First-principles data

Hg2CdBe3Te6 (#122) by r2SCAN+rVV10 -> shallow-acceptor binding energy (hydrogenic effective-mass model) 33.8 meV, acceptor Bohr radius 16.4 Å, ε_static (point-charge screening) 12.9
Pb4SiS5 (#1) by DFT-r2SCAN -> shallow-acceptor binding energy (hydrogenic effective-mass model) 24.5 meV, acceptor Bohr radius 12.7 Å, ε_static (point-charge screening) 23.1